Calculations on Ag3 Br8 Ir1 [R3̄m, No. 166] with r2SCAN+rVV10 yield a ΔEf of -0.36 eV atom⁻¹.
With r2SCAN, we obtain for Mg3 Pd5 [Cmmm, No. 65] a ρλ product along the least favorable axis of 15.4 ×10⁻¹⁶ Ω m².
Calculations on Hg1 Sn1 Te4 Zn2 [I4̄, No. 82] with PET-OMAD-S (machine-learned potential) (remark: without LO-TO splitting) yield a highest-frequency Γ mode without LO–TO splitting of 179 cm^-1.
With r2SCAN, we obtain for Sc2Ni3 [Immm] a width of the hyperbolic region of 0.00 eV and an average interband dielectric loss factor ε″ over the 800–2500 nm band of 33.
Calculations on Zr5NiAs3 [P63/mcm] with r2SCAN yield an unsigned quadrupole coupling constant (QCC) of As of 16.9 MHz and a max. NQR freq. (As) of 8.47 MHz.
Calculations on LiAgGeF6 [P-31c] with r2SCAN yield a volume of 13.0 Å3/atom.
Calculations on a (011̄2)-oriented surface of B2 Ba1 O6 Zr1 [R3̄c, No. 167] (top layer O, then half a layer of Ba and B, from the bulk band edges) with HSE06 yield a VBM depth below vacuum of 7.16 eV.
Calculations on N2 S2 Te1 [C2/m, No. 12] with HSE06 yield a calculated electronic band gap of 1.08 eV.
Calculations on C₇H₇IO₂ [P2₁, No. 4] with r2SCAN+rVV10 yield an iodine 5p occupation number per atom of 4.9 and an iodine 5p band centre (filled states only, valence band top at zero) of -1.48 eV.
Calculations on Br5 Pb2 Tl1 [I4/mcm, No. 140] with r2SCAN+rVV10 shifted to the HSE06 gap yield a RI (long-wavelength limit) of 2.36, a high-frequency dielectric constant of 5.58, an index of refraction at 589 nm of 2.50, a birefringence in the long-wavelength limit of 0.061, a double refraction for 589 nm light of 0.075 and an Abbe number (νd) of 14.
With HSE06 + SOC, we obtain for Sc2 Se3 [R3̄, No. 148] a ni(900 K) of 5.5e+15 cm^-3.
With r2SCAN+U, we obtain for Bi1 F5 Ni1 [C2/c, No. 15] (remark: has imaginary modes) a largest imaginary phonon frequency of -22 cm^-1, a maximum phonon frequency of 581 cm^-1 and a highest zone-centre LO frequency of 572 cm^-1.